Computed values

1. orthorhombic Mg2La4HgSn [Pmmm]: HISS computed electronic band gap 0.00 eV
2. rhombohedral Sc2TiBiO6 [R3]: PBEsol (remark: doubtful: the gap is so narrow that the bands may be crossed or inverted) computed electronic band gap 0.05 eV
3. P6/mmm ZrB2(0001) on Fm-3m CeO2(111): r2SCAN+rVV10 shortest distance across the interface 2.02 Å, dipole potential step across the interface 0.21 eV
4. Ca2ZnN2 (001) (I4/mmm) covered by Ag (111) (Fm-3m): r2SCAN+rVV10 shortest distance across the interface 2.54 Å, dipole potential step across the interface 2.31 eV
5. triclinic MnAl3Ge [P-1]: r²SCAN net spin moment 0.00 μB/atom
6. triclinic NaTc12Br25 [P-1]: r2SCAN+rVV10 average Bader volume per Na atom 11.1 Å^3, average Bader volume per Tc atom 15.3 Å^3, average Bader volume per Br atom 34.4 Å^3
7. wolframite-type GaTaO4 [P2/c], N at the O position, at (x, y, z) = (0.27, 0.39, 0.42), Wyckoff 4g: HSE06 (3+/2+) defect level above the top of the valence band 1.23 eV, (3+/2+) defect level below the bottom of the conduction band 3.96 eV, (0/-) defect level above the top of the valence band 2.26 eV, (0/-) defect level below the bottom of the conduction band 2.93 eV
8. monoclinic Cu3SbS2 [C2/m]: r²SCAN ε′(633 nm) 1.4, dielectric loss factor ε″ at 633 nm wavelength 11
9. monoclinic Zn2Si2AsP3 [C2], (001) facet, terminated by a half-occupied layer of As over Zn: r²SCAN displacement of surface arsenic atoms away from the middle of the slab -0.21 Å
10. Pd2AgAl3 [P4/mmm]: r²SCAN reflection dip wavelength λ_dip 690 nm, reflectance R(λ_dip) 43 %
11. cubic Cs4BiPa3O12 [Im-3m]: r²SCAN formation energy per atom -2.77 eV atom⁻¹
12. tetragonal Hf2ZnCu [P4/mmm]: r²SCAN computed electronic band gap 0.00 eV